Computed values

Within r2SCAN + SOC, pyrochlore-type Pd2In2O7 is found to have a band gap Eg including spin-orbit coupling (r2SCAN) of 2.08 eV. Within r2SCAN + SOC, beta-Ca(BH4)2 (space group P42/m, No. 84) is found to have a band gap Eg including spin-orbit coupling (r2SCAN) of 5.69 eV. Within r2SCAN + SOC, Cd2AsCl2 (space group P21/c, No. 14) is found to have a band gap Eg including spin-orbit coupling (r2SCAN) of 1.47 eV. W3MoTe4Se4 (space group P3m1, No. 156) was studied in r2SCAN + SOC, where its band gap Eg including spin-orbit coupling (r2SCAN) equals 0.15 eV.